Computed values

Calculations on ScIrSb [F-43m] with DFT-r2SCAN yield an unscreened Drude plasma energy of 4.44 eV, a ħω of the lowest plasmon of 1.42 eV, an energy width of the transparent range above the plasmon of 0.00 eV, a solar absorptivity of the opaque material of 56 %, a daylight transmittance of a 10 nm film of 48 % and a ⟨ε_2^inter⟩ (800–2500 nm) of 8.2.